Cu2NiTeO6 (Ibca) was studied in r2SCAN+U, where its bulk modulus K equals 167 GPa.

Within DFT-r2SCAN, Ba₃NF₃ (P2₁/m) is found to have a bulk modulus K of 47 GPa.

Na₂UW₂O₁₀ (P1̄) was studied in DFT-r2SCAN, where its bulk modulus K equals 60 GPa.

Within DFT-PBEsol, BaSrZnMoO₆ (F4̄3m) is found to have a bulk modulus K of 145 GPa.

Na₂Cu₂(P₂O₇)F₂ (C2/c) was studied in DFT-r2SCAN, where its bulk modulus K equals 58 GPa.

Within SevenNet-l3i5 (machine-learned potential), RhAu₄ (Immm) is found to have a bulk modulus K of 147 GPa.

Sr₂PtAl (R3m) was studied in MACE-MPA-0 (machine-learned potential), where its bulk modulus K equals 24 GPa.

ScMgCu₄Sn₂ (P4/mmm) was studied in DFT-r2SCAN, where its bulk modulus K equals 101 GPa.

OsIrSiP3 (Pm) was studied in DFT-r2SCAN, where its bulk modulus K equals 210 GPa.

BaPbAc2Ni2Ru2O12 (R-3) was studied in DFT-r2SCAN, where its bulk modulus K equals 160 GPa.

Within r2SCAN+rVV10, Rb2CdCl4 (I4/mmm) is found to have a bulk modulus K of 25 GPa.

Sn₄GeS₅ (R3̄m) was studied in MACE-MPA-0 (machine-learned potential), where its bulk modulus K equals 61 GPa.

Cu₃Zn₇ (C2/m) was studied in DFT-r2SCAN, where its bulk modulus K equals 120 GPa.

Within DFT-r2SCAN, CuPt4Se8 (F-43m) is found to have a bulk modulus K of 67 GPa.

Within r2SCAN+rVV10, Hg₄SeS₃ (Pmn2₁) is found to have a bulk modulus K of 56 GPa.

Within DFT-r2SCAN, YSbSe (P4/nmm) is found to have a bulk modulus K of 74 GPa.

Within SevenNet-0 (machine-learned potential), Co₂PtCu₂ (R3̄m) is found to have a bulk modulus K of 187 GPa.

Within DFT-r2SCAN, Ni₂Pt₃Cu (P4/mmm) is found to have a bulk modulus K of 225 GPa.

Sc₃MgGa₂ (P3̄m1) was studied in DFT-r2SCAN, where its bulk modulus K equals 72 GPa.

CsTaMoReTe₃ (P2₁/m) was studied in DFT-r2SCAN, where its bulk modulus K equals 27 GPa.

Within PET-OMat-S (machine-learned potential), Hf₂MnN (Cmcm) is found to have a bulk modulus K of 144 GPa.

Within DFT-PBEsol, Ta₂BC (Cmcm) is found to have a bulk modulus K of 304 GPa.

Mg₂P₂Se₆ (R3̄) was studied in r2SCAN+rVV10, where its bulk modulus K equals 28 GPa.

Within DFT-r2SCAN, Ga5SbAs2Se3 (Pmm2) is found to have a bulk modulus K of 48 GPa.